Calculated properties

Q: What does PBE0 give for La on Al's site next to Si on Al's site in α-Al2O3 in R-3c (remark: some electrons of La_Al–Si_Al(-3) may be the host's own)?
A: The E(1−/3−) - E_VBM is 7.88 eV.

Q: What does r2SCAN with HSE06 band edges give for silicon-site aluminum in Na2BeSiO4 in P21/c (remark: further charges may be stable)?
A: The acceptor ionization energy (0/1−) is 1.57 eV and the E_CBM - E(0/1−) is 4.95 eV.

Q: What does r2SCAN with HSE06 band edges give for an oxygen monovacancy in BaHf(BO3)2 in R-3c (remark: further charges may be stable)?
A: The E(2+/0) - E_VBM is 3.60 eV, the E_CBM - E(2+/0) is 3.00 eV, the acceptor ionization energy (0/1−) is 5.37 eV, the E_CBM - E(0/1−) is 1.22 eV, the E(1−/2−) - E_VBM is 5.89 eV and the E_CBM - E(1−/2−) is 0.70 eV.

Q: What does HSE06 give for N on S's site in CuMg2GaS4 in I-42m (remark: further charges may be stable)?
A: The acceptor ionization energy (0/1−) is 0.79 eV and the E_CBM - E(0/1−) is 2.16 eV.

Q: What does r2SCAN give for indium-site antimony in a-InGaZnO4 (⟨…⟩ over sites) (remark: the same calculation in HSE06 failed its lab check; a learned potential made the glass)?
A: The E(2+/1+) - E_VBM is 1.68 eV, the E(1+/0) - E_VBM is 0.98 eV and the E(2+/0) - E_VBM is 1.33 eV.

Task: estimate the r2SCAN+rVV10 with HSE06 band edges result for oxygen-site carbon in SnPO3F in P21/c (4e (0.31, 0.19, 0.54)).
Answer: E(2+/1+) - E_VBM 0.39 eV, E_CBM - E(2+/1+) 4.07 eV, E(1−/2−) - E_VBM 2.63 eV and E_CBM - E(1−/2−) 1.82 eV

Task: estimate the HSE06 result for oxygen-site sulfur adjacent to silicon-site aluminum in alpha-quartz SiO2 (remark: Al_Si–S_O(+3) may not be converged).
Answer: E(3+/2+) - E_VBM 0.46 eV and E_CBM - E(3+/2+) 7.32 eV

Task: estimate the r2SCAN with HSE06 band edges result for a nitrogen monovacancy in ScAl7N8 in Cm (2a (0.76, 0, 0.65)) (remark: further charges may be stable).
Answer: acceptor ionization energy (0/1−) 4.31 eV, E_CBM - E(0/1−) 1.04 eV, E(1−/2−) - E_VBM 5.18 eV and E_CBM - E(1−/2−) 0.16 eV